Task: estimate the r²SCAN+U result for Fe₃O₂F₄ (space group C2/m, monoclinic).
Answer: electron density of states mass 21 m_e, effective density of conduction states at 300 K 2.5e+21 per cm³, distance to the next conduction band of its spin 0.15 eV, distance to the conduction bottom of the other spin 0.09 eV, hole mass 20 m_e and hole density of states mass 14 m_e

Task: estimate the r²SCAN+rVV10 result for Al₂Te₃ (space group Cc, monoclinic).
Answer: electron density of states mass 0.75 m_e, effective density of conduction states at 300 K 1.6e+19 per cm³, distance to the next conduction band 0.09 eV, hole mass 0.73 m_e, hole density of states mass 1.4 m_e and effective density of valence states at 300 K 4.3e+19 per cm³